Q: What does PBEsol give for Na5PS (space group P4/mmm, no. 123) (remark: without LO-TO splitting)?
A: The highest Γ-point phonon frequency is 237 cm⁻¹.

Task: estimate the r²SCAN with HSE06 band edges result for a substitutional manganese impurity at the yttrium site in Al7N8Y (space group Cm, no. 8) (remark: Its formation energy is below zero at every Fermi level, so either the crystal takes up this defect in bulk, or a competing phase that would limit it isn't listed).
Answer: ZPL energy for hole capture by the -1 charge state 2.55 eV, d_FC (hole capture, initial charge state -1) 0.70 eV, ⟨ħω⟩ (h⁺ capture, initial q = -1) 75 meV, S (Huang–Rhys, lower bound) for h⁺ capture at q = -1 9.3, classical energy barrier for hole capture by multiphonon emission at charge -1 1.22 eV and emission peak energy for radiative hole capture in charge state -1 1.85 eV